Simulation summary

| Compound | Symmetry | Case | Functional | Remark | Result |
|---|---|---|---|---|---|
| CrW2Te2Se4 | Pc | at 600 K | r²SCAN+rVV10 | - | Λ$_{median}$ of heat-carrying phonons 49 nm; median v$_g$ of heat-carrying phonons 2.4 km/s; median relaxation time of heat-carrying phonons 19 ps |
| In$_3$Rh$_2$ | Immm, #71 | - | r2SCAN | - | width of the energy range where the principal components of Re ε differ in sign 0.00 eV; mean ε2 over 800–2500 nm (interband only, no Drude term) 22 |
| Sc2Fe2CP2 | C2/m | - | r2SCAN | - | ρλ figure of merit along the worst transport axis 29.6 ×10⁻¹⁶ Ω m² |
| AuNi$_3$Si$_6$ | R$\bar{3}$m, #166 | - | r2SCAN | without LO-TO splitting | ω$_{max}$(Γ) 417 cm^-1 |
| Tl$_2$Zn(SO$_4$)$_2$·6H$_2$O | P2$_1$/c, #14 | - | r2SCAN | - | m$_h$* at 19° from [101] 6.3 m_e; m$_h$* at 3° from [10$\bar{1}$] 7.5 m_e; effective hole mass parallel to b 9.7 m_e |
| Zr$_2$Te (10$\bar{1}$1) surface | P$\bar{6}$2m, #189 | - | r2SCAN | - | surface energy per unit area 0.97 J m⁻² |
| NaSr2LaSe4 | P2/m | - | HSE06 | - | computed energy band gap 2.27 eV |
| LaYAl6 | P-6m2 | - | r2SCAN | - | rigidity modulus 43.8 GPa; tensile modulus 108 GPa; transverse contraction ratio 0.24; theoretical density 3.85 g cm⁻³; bulk modulus of elasticity 67.9 GPa; universal elastic anisotropy index 1.1 |
| HfGeTe | P4/nmm, #129 | mobile electrons | HSE06 + spin-orbit coupling | - | Seebeck coefficient (1e+21 cm⁻³ doping, 900 K) 2 μV/K |
| I4/mmm HfH2(101) on P-421m AgYTe2(100) | - | - | r²SCAN+rVV10 with HSE06 band edges | this method failed a lab check: a barrier's change between two metals on one substrate | barrier height Φ$_{Bn}$ 0.659 eV; barrier height Φ$_{Bp}$ 0.778 eV |
| amorphous La0.5Y0.5O1.09N0.27 on 4H-SiC | - | - | r²SCAN with hybrid band edges | a learned potential made the glass; this method failed a lab check: barrier for electrons | conduction band offset of the insulator with respect to the semiconductor -0.164 eV |
| Ir$_3$Ba$_2$As$_4$ | Fmmm, #69 | - | r2SCAN | - | bulk modulus 50 GPa |
| Bi2(SO4)3 | C2/c | - | r2SCAN | - | energy separation between the two highest valence bands 0.08 eV |
| silicon monotelluride | Cm, #8 | p-type conduction | HSE06 + spin-orbit coupling | - | Seebeck coefficient (1e+18 cm⁻³ doping, 600 K) 636 μV/K; Seebeck coefficient (1e+19 cm⁻³ doping, 600 K) 439 μV/K; Seebeck coefficient (1e+20 cm⁻³ doping, 600 K) 245 μV/K; Seebeck coefficient (1e+21 cm⁻³ doping, 600 K) 84 μV/K |
| C$_{18}$H$_{26}$N$_2$O$_{20}$Yb$_2$ | P$\bar{1}$, #2 | - | r²SCAN+rVV10 | - | bulk modulus 18 GPa |
| amorphous Al2SiO5 | - | interstitial H, mean over sites | HSE06 | this method missed its lab check; a learned potential made the glass; HSE06 spreads holes too much in silica; only 1 of 6 sites gave a value | vertical defect level above E$_v$, charge state -1 to 0 0.35 eV; vertical defect level below E$_c$, charge state -1 to 0 5.33 eV |